Calculated properties

Task: estimate the DFT-PBEsol result for AsGa3PSb in #44.
Answer: cell volume (Z = 2) 282.9 Å³ and volume per atom 23.57 Å³

Task: estimate the hybrid DFT (HSE06) result for InN4ScY2 in #25.
Answer: cell volume V 212.6 Å³ and number of formula units Z 2

Task: estimate the TM result for In2MgN4Zr in #121.
Answer: unit cell volume (Z = 2) 237.7 Å³

Q: What does DFT (r2SCAN) give for BeCaMgN2 in #107?
A: The unit cell volume (Z = 2) is 127.7 Å³.

Task: estimate the DFT-PBEsol result for MoHfCN in R3m.
Answer: unit cell volume (hexagonal axes) 130.4 Å³ and number of formula units Z 3

Task: estimate the GFN1-xTB (tight binding) result for IrNi3Si8 in R-3m.
Answer: cell volume (hexagonal axes, 36 atoms) 552.5 Å³ and volume per atom 15.35 Å³

Q: What does MACE-MPA-0 (machine-learned potential) give for GaRuU in #189?
A: The cell volume V is 164.6 Å³ and the number of atoms in the cell is 9.

Q: What does PET-OMAD-S (machine-learned potential) give for As2In5Sb3 in #160?
A: The unit cell volume (hexagonal axes) is 960.2 Å³, the number of formula units Z is 3 and the volume per atom is 32.01 Å³.

Q: What does r2SCAN+D3(BJ) give for CaO6Ru2 in #162?
A: The volume of the unit cell is 111.1 Å³ and the number of formula units Z is 1.

Q: What does DFT (r2SCAN) give for ZnAl2S4 in Cc?
A: The unit cell volume is 713.7 Å³ and the number of formula units Z is 4.

Task: estimate the PET-OMat-S (machine-learned potential) result for RbAs in Cmcm.
Answer: unit-cell volume 285.7 Å³ and number of formula units Z 4

Q: What does DFT (r2SCAN) give for Ga2La2Sn in #127?
A: The cell volume (Z = 2) is 264.0 Å³ and the volume per atom is 26.40 Å³.

Q: What does DFT (r2SCAN) give for Hf2NiP in #11?
A: The unit cell volume (Z = 2) is 128.7 Å³ and the volume per atom is 16.09 Å³.

Q: What does r2SCAN+rVV10 give for AgBrCl in #12?
A: The volume of the unit cell (12 atoms) is 296.8 Å³.

Q: What does PET-OMat-S+D3(BJ) (machine-learned potential) give for O2Sn in #56?
A: The conventional cell volume is 440.8 Å³ and the number of atoms in the cell is 24.

Task: estimate the DFT (r2SCAN) result for La3Sc3Sb5Te in P3m1.
Answer: unit-cell volume 360.2 Å³ and number of atoms in the cell 12

Task: estimate the PET-OMat-S+D3(BJ) (machine-learned potential) result for Si5GeN8 in I-4.
Answer: unit cell volume 276.6 Å³ and number of atoms in the cell 28

Q: What does EAM (force field) give for Co2CuNi in #119?
A: The cell volume V is 89.83 Å³ and the number of formula units Z is 2.

Task: estimate the HSE06+D3 result for Ca3CdO4 in #65.
Answer: cell volume 209.1 Å³ and number of atoms in the cell 16

Task: estimate the DFT (r2SCAN) result for AlAsGa2In2P4 in #8.
Answer: unit-cell volume 456.6 Å³ and number of formula units Z 2

Task: estimate the PET-OMat-S (machine-learned potential) result for NiPtTi2 in #99.
Answer: unit cell volume (Z = 1) 59.78 Å³

Task: estimate the DFT (r2SCAN) result for Cd3HgO4 in #31.
Answer: volume of the unit cell 265.4 Å³ and number of formula units Z 2

Task: estimate the SCAN result for P2Se6Sn2 in #14.
Answer: conventional cell volume 536.6 Å³ and number of formula units Z 2

Task: estimate the PET-OMat-S (machine-learned potential) result for Hf3Nb2N5 in R-3m.
Answer: unit-cell volume (hexagonal axes, 30 atoms) 342.3 Å³